Simulation summary

ScAl₃O₆ (R3) / SevenNet-l3i5+D3(BJ) (machine-learned potential) / conventional cell volume (hexagonal axes): 278.3 Å³ / number of formula units Z: 3
Ca₂Ga₂O₅ (Ima2) / PBEsol / conventional cell volume: 434.4 Å³ / number of formula units Z: 4
Sr8S2Te5Se (Immm) / PBEsol / conventional cell volume: 1057 Å³ / number of atoms in the cell: 32 / volume per atom: 33.02 Å³
stishovite (SiO2) (P42/mnm) / r2SCAN / conventional cell volume (Z = 2): 46.74 Å³
B3 AgCl / PET-OMAD-S (machine-learned potential) / conventional cell volume (Z = 4): 204.1 Å³
LuTaO₄ (P1̄) / PBEsol / conventional cell volume (Z = 2): 139.1 Å³
Pb₄ZnS₂Te₃ (R3m) / LDA / conventional cell volume (hexagonal axes, 30 atoms): 1035 Å³
InGa₃Al₂As₂Sb₄ (P1) / MACE-MPA-0 (machine-learned potential) / conventional cell volume: 343.3 Å³ / number of formula units Z: 1
BaZnO₂ (Cmcm) / rigid-ion Morse (force field) / conventional cell volume (16 atoms): 247.8 Å³
Sr2Ca2Pt2Pd (R3m) / PBEsol / conventional cell volume (hexagonal axes, 21 atoms): 530.6 Å³
SrCaGa₂ (Amm2) / WC / conventional cell volume: 218.3 Å³ / number of formula units Z: 2
RuIn₂ (P4/mmm) / HSE06 / conventional cell volume: 62.70 Å³ / number of atoms in the cell: 3 / volume per atom: 20.90 Å³
ZrNbNi₂ (Pm) / r2SCAN / conventional cell volume: 61.86 Å³ / number of atoms in the cell: 4
ZrTiSi₂ (Pmn2₁) / MACE-MPA-0 (machine-learned potential) / conventional cell volume: 129.6 Å³ / number of atoms in the cell: 8 / volume per atom: 16.21 Å³
alpha-ThSi2-type LaSi₂ / rMS-RPBEl / conventional cell volume (12 atoms): 259.3 Å³
beta-KBH₄ / HSEsol / conventional cell volume (Z = 2): 140.0 Å³